{"compound": "Y3HfPd12", "space_group": "P4/mmm", "method": "r2SCAN meta-GGA", "bare Drude plasma energy [eV]": 3.96, "lowest plasmon excitation energy [eV]": 9.53, "αs (opaque sample) [%]": 50, "visible light transmission (VLT) through a 10 nm film [%]": 15, "spectral width of the hyperbolic regime [eV]": 0.00, "avg. Im ε_inter for λ from 800 to 2500 nm": 7.2}
{"compound": "MnPd15Sn4", "space_group": "P4/mmm", "method": "r2SCAN meta-GGA", "manganese 3d density of states at the Fermi energy per eV per manganese atom": 0.20, "palladium 4d density of states at the Fermi energy per eV per palladium atom": 0.41, "tin 5s density of states at the Fermi energy per eV per tin atom": 0.069, "tin 5p density of states at the Fermi energy per eV per tin atom": 0.17}
{"compound": "CaFe3Ge2", "space_group": "P63/mmc", "method": "r2SCAN meta-GGA", "ρ × λ (worst axis) [×10⁻¹⁶ Ω m²]": 24.2, "degree of transport spin polarisation [%]": 66}
{"compound": "Ga3Al2N4P", "space_group": "Cm", "method": "r2SCAN meta-GGA", "atomic volume [Å³ per atom]": 12.4}